Simulation summary

crystal; symmetry; theory; result
SrCa3Ir; C2/m; r2SCAN; "partial DOS of Sr 4d states at EF per eV and Sr atom 0.59; partial DOS of Ca 3d states at EF per eV and Ca atom 0.34; partial DOS of Ir 5d states at EF per eV and Ir atom 0.19"
Sr2Pd3Ga4Sn; P-4m2; r2SCAN; "partial DOS of Sr 4d states at EF per eV and Sr atom 0.49; partial DOS of Pd 4d states at EF per eV and Pd atom 0.25; partial DOS of Ga 4s states at EF per eV and Ga atom 0.056; partial DOS of Ga 4p states at EF per eV and Ga atom 0.58; partial DOS of Sn 5s states at EF per eV and Sn atom 0.030; partial DOS of Sn 5p states at EF per eV and Sn atom 0.25"
Ba3La3MgSe8; R-3m; r2SCAN+rVV10; "partial DOS of Ba 5d states at EF per eV and Ba atom 0.49; partial DOS of La 5d states at EF per eV and La atom 0.65; partial DOS of La 4f states at EF per eV and La atom 0.049; partial DOS of Se 4p states at EF per eV and Se atom 0.020"
monoclinic intermetallic AgZn3Ga12; C2/m; r2SCAN; "partial DOS of Ag 4d states at EF per eV and Ag atom 0.068; partial DOS of Zn 3d states at EF per eV and Zn atom 0.012; partial DOS of Ga 4s states at EF per eV and Ga atom 0.091; partial DOS of Ga 4p states at EF per eV and Ga atom 0.29"
trigonal barium manganese scandium oxide Ba3Mn2ScO9; P-3m1; r2SCAN+U; "partial DOS of Ba 5d states at EF per eV and Ba atom 0.032; partial DOS of Mn 3d states at EF per eV and Mn atom 0.010; partial DOS of Sc 3d states at EF per eV and Sc atom 0.007; partial DOS of O 2p states at EF per eV and O atom 0.48"
NbPt2Cu; I4/mmm; r2SCAN; "partial DOS of Nb 4d states at EF per eV and Nb atom 1.01; partial DOS of Pt 5d states at EF per eV and Pt atom 0.19; partial DOS of Cu 3d states at EF per eV and Cu atom 0.071"
orthorhombic La4Te2S3; Cmce; r2SCAN+rVV10; "partial DOS of La 5d states at EF per eV and La atom 0.41; partial DOS of La 4f states at EF per eV and La atom 0.068; partial DOS of Te 5s states at EF per eV and Te atom 0.006; partial DOS of Te 5p states at EF per eV and Te atom 0.024; partial DOS of S 3p states at EF per eV and S atom 0.020"
rhombohedral CrMo2Te4Se2; R3m; r2SCAN+rVV10; "partial DOS of Cr 3d states at EF per eV and Cr atom 0.61; partial DOS of Mo 4d states at EF per eV and Mo atom 0.30; partial DOS of Te 5s states at EF per eV and Te atom 0.006; partial DOS of Te 5p states at EF per eV and Te atom 0.081; partial DOS of Se 4p states at EF per eV and Se atom 0.29"